{"compound": "C13H18BrClO3", "space_group": "P2_1, #4", "method": "r²SCAN+rVV10", "E_f [eV per atom]": -0.27}
{"compound": "Co3NbTi2", "space_group": "Imma, #74", "method": "MS-PBEl", "remark": "doubtful: it includes the strain energy of another functional's geometry", "E_f [eV per atom]": -0.33}
{"compound": "LiU2PuS4", "space_group": "P2/m", "method": "DFT-r2SCAN", "E_f [eV per atom]": -1.84}
{"compound": "Na3KS2", "space_group": "P-4m2, #115", "method": "DFT-r2SCAN", "E_f [eV per atom]": -1.23}
{"compound": "Zr3Ir6Fe2Co", "space_group": "C2/m", "method": "DFT-PBEsol", "E_f [eV per atom]": -0.51}
{"compound": "Ti4GeC2Bi", "space_group": "P-6m2", "method": "DFT-r2SCAN", "E_f [eV per atom]": -0.72}
{"compound": "Ni3TaGe2", "space_group": "P6_3/mmc, #194", "method": "DFT (LDA)", "remark": "doubtful: it includes the strain energy of another functional's geometry", "E_f [eV per atom]": -0.39}
{"compound": "V6SiC3", "space_group": "P2_1/m, #11", "method": "DFT-r2SCAN", "E_f [eV per atom]": -0.55}
{"compound": "rock salt yttrium antimonide", "space_group": "Fm-3m, #225", "method": "HSEsol", "E_f [eV per atom]": -1.41, "measured": "formation enthalpy = -50 kcal/mol (NaCl type)"}
{"compound": "AlAuTi", "space_group": "F-43m, #216", "method": "DFT-PBEsol", "E_f [eV per atom]": -0.46}
{"compound": "Al15BiAs16S48", "space_group": "Cm, #8", "method": "optB86b-vdW", "E_f [eV per atom]": -0.59}
{"compound": "Zn5Au7La", "space_group": "Imm2, #44", "method": "DFT-r2SCAN", "E_f [eV per atom]": -0.40}
{"compound": "CoBa2Ge2O7", "space_group": "P-42_1m, #113", "method": "r²SCAN+U", "E_f [eV per atom]": -2.38}
{"compound": "magnesium tetrafluoroborate (Mg(BF4)2)", "space_group": "P4/nnc, #126", "method": "DFT-r2SCAN", "E_f [eV per atom]": -3.24}
{"compound": "NaBSe2", "space_group": "I-42d, #122", "method": "PBEsol+D3(BJ)", "E_f [eV per atom]": -0.51}
{"compound": "Rb4HCl3", "space_group": "Pm-3m", "method": "DFT-PBEsol", "E_f [eV per atom]": -1.53}